Calculated properties

crystal & symmetry & system & theory & calculated band gap [eV] & observed \\
\hline
zinc telluride & P6422, No. 181 & sheared by +6.75% between the [0001] and [1-100] axes & optB86b-vdW & 0.32 & unstrained ZnTe (cubic, F-43m): band gap = 2.26 eV (300 K) \\